First-principles data

compound; symmetry; case; method; remark; result
tetragonal Ruddlesden-Popper Hf2Sr3O7(0 0 1) surface; -; top layer O, then Sr, from the bulk band edges; HSE06; -; CBM depth below vacuum 0.0 eV
Zr4SiTe2; I4/mcm; -; r2SCAN; metallic, and in good metals electrons carry most of the heat; "B/G ratio 1.71; longitudinal speed of sound 4.72 km s⁻¹; transverse elastic wave velocity v_t 2.70 km s⁻¹; average acoustic velocity 3.01 km s⁻¹; characteristic Debye temperature Θ 317 K; amorphous limit of the lattice thermal conductivity 0.71 W m-1 K-1"
Bi6LaCa(1 0 0) surface; P4/mmm; top layer 4 Bi, then CaLaBi2 and, on the other side, top layer CaLaBi2, then 4 Bi; r²SCAN+rVV10; -; "mean surface energy γ 0.62 J/m^2; average isotropic surface stress (positive = tensile) 1.3 N/m"
MnNi3Y4O12; P-1; -; r²SCAN+U; -; magnetic moment per atom 0.3 Bohr magnetons per atom
Sn2SrBa3; Ibam; -; r2SCAN; -; "electron density-of-states effective mass 0.22 m_0; effective DOS N_c (T = 300 K) 2.7e+18 per cm³; energy of the next conduction band above the lowest one 0.15 eV; effective mass (holes) 0.40 m_0; hole DOS mass m_dh 0.59 m_0; hole effective density of states (Nv) at 300 K 1.1e+19 per cm³"
InCoF7; C2221; -; r²SCAN+U+rVV10; the magnetic order is undecided; magnetic moment per atom 0.1 Bohr magnetons per atom
C34H32CoN6O6; P-1; -; r²SCAN+rVV10; -; "H–O nearest-neighbor distance 0.99 Å; H–C nearest-neighbor distance 1.08 Å; C–O nearest-neighbor distance 1.25 Å; minimum N–N interatomic distance 1.26 Å; N–C nearest-neighbor distance 1.34 Å; minimum C–C interatomic distance 1.38 Å"
Cd2HgS3; Cc; F_S center, site 4a at 0.37 0.42 0.12, in the growth that favours it most; r²SCAN+rVV10 with HSE06 band edges; -; defect formation energy E^f for a mid-gap Fermi level 0.59 eV
barium hexafluoroplumbate (BaPbF6); R-3; F_i center, in the growth that favours it most; r²SCAN with HSE06 band edges; -; defect formation energy E^f for a mid-gap Fermi level 2.08 eV
PbSc2N; P63/mmc; -; PBEsol; -; average volume per atom 17 Å^3/atom
Al2Ru; I4/mmm; -0.75% uniaxial strain along [110]; GAM; -; "E_strained − E_unstrained 1.022 meV/atom; uniaxial stress (+ tensile, − compressive) -2.692 GPa"
RuAl(110) on BaF2(111) (fluorite structure); -; -; r²SCAN+rVV10; this method failed a lab check: a work of adhesion's change between two substrates; "work of interfacial separation per unit area 0.57 J/m^2; metal–substrate work of adhesion W_a (not exceeding 2σ_metal) 0.57 J/m^2; Young contact angle θ_Y 142 degrees"